First-principles data

formula & symmetry & case & theory & remark & result \\
\hline
HfSc2P2 & Immm & - & MACE-MPA-0 (machine-learned potential) & - & lowest optical phonon at the zone centre (negative if imaginary) 48.17 cm⁻¹ \\
NiC2N2SeS & Cm & +1.5% uniaxial strain along [010] & r²SCAN+rVV10 & - & lowest optical phonon at the zone centre (negative if imaginary) 113.4 cm⁻¹ \\
sulphur dioxide & Pmc2_1 & - & rVV10 & - & lowest optical phonon at the zone centre (negative if imaginary) -160.3 cm⁻¹ \\
IrBa2O4 & I4/mmm & shear strain of +2.4% between the [100] and [001] directions & r2SCAN & - & lowest optical phonon at the zone centre (negative if imaginary) 95.68 cm⁻¹ \\
H2Cd2O3 & P-3m1 & - & vdW-DF-cx & - & lowest optical phonon at the zone centre (negative if imaginary) 81.11 cm⁻¹ \\
NaLuO2 & P63/mmc & - & PBEsol & - & lowest optical phonon at the zone centre (negative if imaginary) 33.13 cm⁻¹; mean electronic relative permittivity 3.730; long-wavelength refractive index (mean over directions) 1.931; birefringence (extraordinary less ordinary index) -0.257 \\
GaAlIn2N3Sb & Cm & at the lattice parameters of In2AlGaN3As & r2SCAN & - & lowest optical phonon at the zone centre (negative if imaginary) 36.71 cm⁻¹ \\
1T-Gd2CCl2 & - & - & HSE06+D3(BJ) & - & lowest optical phonon at the zone centre (negative if imaginary) 88.80 cm⁻¹ \\
In4As2PSb & I-4 & (001) biaxial strain, ε_∥ = +2%, ε_⊥ = 0 & PBEsol & - & lowest optical phonon at the zone centre (negative if imaginary) 51.06 cm⁻¹ \\
CdI2-type vanadium ditelluride & - & (0001)-plane biaxial strain: -1.5% & rVV10 & - & lowest optical phonon at the zone centre (negative if imaginary) 98.03 cm⁻¹ \\
germanium ditelluride & P-3m1 & at the lattice parameters of SiTe2 & r²SCAN+rVV10 & - & lowest optical phonon at the zone centre (negative if imaginary) 77.00 cm⁻¹ \\
HfZrS2Se2 & Cm & +1% uniaxial strain along [010] & rVV10 & - & lowest optical phonon at the zone centre (negative if imaginary) 56.71 cm⁻¹ \\
Ba4SeS2Te & Pmmm & +1.5% [001] uniaxial strain, lateral dimensions fixed & PBEsol & - & lowest optical phonon at the zone centre (negative if imaginary) 37.03 cm⁻¹; mean electronic relative permittivity 5.430; long-wavelength refractive index (mean over directions) 2.330 \\
CoMo2B2 & Immm & (001)-plane biaxial strain: +1% & HSE06 & - & lowest optical phonon at the zone centre (negative if imaginary) 206.0 cm⁻¹ \\
Cu4CoTa & F-43m & - & SevenNet-l3i5 (machine-learned potential) & - & lowest optical phonon at the zone centre (negative if imaginary) 65.51 cm⁻¹ \\
InGeGaTe3 & I4mm & (100)-plane biaxial strain: +1% & PET-OMat-S (machine-learned potential) & - & lowest optical phonon at the zone centre (negative if imaginary) -65.69 cm⁻¹ \\
ZnInZr2 & P4/mmm & - & SG4 & - & lowest optical phonon at the zone centre (negative if imaginary) 100.5 cm⁻¹ \\
NbBrCl & P3m1 & - & LDA & doubtful: the cells may be in different spin or electronic states, so their differences needn't come from the stated change & lowest optical phonon at the zone centre (negative if imaginary) 164.3 cm⁻¹ \\
Hf2S3Se & P-3m1 & - & MACE-MPA-0+D3(BJ) (machine-learned potential) & - & lowest optical phonon at the zone centre (negative if imaginary) 49.24 cm⁻¹ \\
In4HgP4Se & R3m & - & PBEsol & - & lowest optical phonon at the zone centre (negative if imaginary) 22.44 cm⁻¹ \\
Al3BN2P2 & Pm & - & PBEsol & - & lowest optical phonon at the zone centre (negative if imaginary) 112.7 cm⁻¹ \\
Sr2NiGe & R3m & - & SevenNet-0 (machine-learned potential) & - & lowest optical phonon at the zone centre (negative if imaginary) 61.33 cm⁻¹ \\
BiBa2Cs2Sb & P-4m2 & - & HSE06 & - & lowest optical phonon at the zone centre (negative if imaginary) 19.12 cm⁻¹ \\
Sn2BiNaO6 & R3 & - & r2SCAN & - & lowest optical phonon at the zone centre (negative if imaginary) 122.5 cm⁻¹ \\
GdTeSe2O & P4/nmm & shear strain of +3.6% between the [100] and [001] directions & PET-OMat-S (machine-learned potential) & - & lowest optical phonon at the zone centre (negative if imaginary) 33.79 cm⁻¹ \\
NiAu4Ag & P4/mmm & +4.5% shear strain between [100] and [001] & r2SCAN & - & lowest optical phonon at the zone centre (negative if imaginary) 42.18 cm⁻¹ \\
AgCuSb2 & Amm2 & - & PET-OMat-S (machine-learned potential) & - & lowest optical phonon at the zone centre (negative if imaginary) 25.38 cm⁻¹ \\
MgYPdAu & F-43m & - & LDA & - & lowest optical phonon at the zone centre (negative if imaginary) 69.22 cm⁻¹ \\
rock-salt GaTe & Fm-3m & -3% uniaxial strain along [111] & PBEsol & - & lowest optical phonon at the zone centre (negative if imaginary) 89.64 cm⁻¹ \\
YLaMg4 & F-43m & - & r2SCAN & - & lowest optical phonon at the zone centre (negative if imaginary) 78.37 cm⁻¹ \\
Ge2Sn4SiC & Amm2 & uniaxial strain ε = +0.8% along [100] & PET-MAD-S 1.6 (machine-learned potential) & - & lowest optical phonon at the zone centre (negative if imaginary) 46.77 cm⁻¹ \\
antiperovskite La3InO & Pm-3m & +2.25% uniaxial strain along [110] & r2SCAN & - & lowest optical phonon at the zone centre (negative if imaginary) 77.63 cm⁻¹ \\